DFT results

When Zr4GaSnN2 (P-6m2, No. 187) is calculated with r²SCAN+SOC, the cell volume V (8 atoms) is 133.4 Å³.
We ran r2SCAN on CaY2Zn4Si4 (Immm) and found that its cell volume V (Z = 2) is 410.1 Å³.
When Ti8O5N3F8 (Pmmm, No. 47) is calculated with r2SCAN, the cell volume V (Z = 1) is 256.6 Å³.
When NaCl-type plutonium antimonide is calculated with PET-OMat-S (machine-learned potential), the cell volume V is 244.7 Å³ and the number of atoms in the cell is 8.
When UNi2B2C (I4/mmm, No. 139) is calculated with PBEsol, the cell volume V (12 atoms) is 124.2 Å³.
When Ti4NiAl (I422) is calculated with rMS-RPBEl, the cell volume V (12 atoms) is 192.8 Å³.
We ran r²SCAN+rVV10 on Li2PbGeTe4 (I-42m, No. 121) and found that its cell volume V (16 atoms) is 469.3 Å³ and its volume per atom is 29.33 Å³.
When ZrMoS4 (P-6m2, No. 187) is calculated with r²SCAN+rVV10, the cell volume V (Z = 1) is 121.2 Å³.
When WMoGe4 (C2/m, No. 12) is calculated with HSE06, the cell volume V is 178.7 Å³ and the number of formula units Z is 2.
We ran PBE on InAlO3 (I4/mcm) and found that its cell volume V (Z = 4) is 205.3 Å³.
We ran r²SCAN+rVV10 on InSnCrF6 (P3, No. 143) (remark: doubtful) and found that its cell volume V is 136.8 Å³ and its number of formula units Z is 1.
When lithium aluminum diselenide (R-3m, No. 166) is calculated with BEEF-vdW, the cell volume V (hexagonal axes, Z = 3) is 229.5 Å³.
We ran SOGGA on 3R-silver indium oxide and found that its cell volume V (hexagonal axes, 12 atoms) is 174.6 Å³ and its volume per atom is 14.55 Å³.
When KLiAgVTe4 (I-4, No. 82) is calculated with LDA, the cell volume V is 473.4 Å³ and the number of formula units Z is 2.
We ran PBE on BaI2 (P-62m) and found that its cell volume V is 387.7 Å³ and its number of atoms in the cell is 9.
We ran PET-OMAD-S (machine-learned potential) on Cs6CdZnBr10 (I-42m, No. 121) and found that its cell volume V is 1385 Å³ and its number of formula units Z is 2.